AlPO4 in C2 by r2SCAN meta-GGA → conventional cell volume (72 atoms) 1164 Å³, volume per atom 16.17 Å³
MnFe2Hf3Sb6 in P-31m by GGA-PBEsol → conventional cell volume (12 atoms) 241.7 Å³
BaSrSn in Pnma by r2SCAN meta-GGA → conventional cell volume (12 atoms) 498.6 Å³
V2Sn in I4/mmm by r2SCAN meta-GGA → conventional cell volume 98.64 Å³, number of atoms in the cell 6
Ba2TiO3F2 in P4/nmm by SevenNet-l3i5 (machine-learned potential) → conventional cell volume (Z = 2) 260.1 Å³
Pd3CoPtNi5 in Pm by PET-OMat-S (machine-learned potential) → conventional cell volume (Z = 1) 127.6 Å³
La3Fe5SnO14 in P321 by PBE+U → conventional cell volume 320.2 Å³, number of formula units Z 1
Cs2Pb2Cl3Br3 in P4mm by PET-MAD-S 1.6 (machine-learned potential) → conventional cell volume 392.6 Å³, number of formula units Z 1, volume per atom 39.26 Å³
RbSrTaS4 in Pnma by r2SCAN+rVV10 → conventional cell volume 770.6 Å³, number of atoms in the cell 28
LaH2I in R-3m by rVV10 → conventional cell volume (hexagonal axes, 24 atoms) 503.8 Å³
KTlI2 in R3m by r2SCAN meta-GGA → conventional cell volume (hexagonal axes, Z = 3) 535.9 Å³, volume per atom 44.66 Å³
Cs4PbSnSe6 in Cm by GGA-PBE → conventional cell volume (24 atoms) 1044 Å³, volume per atom 43.50 Å³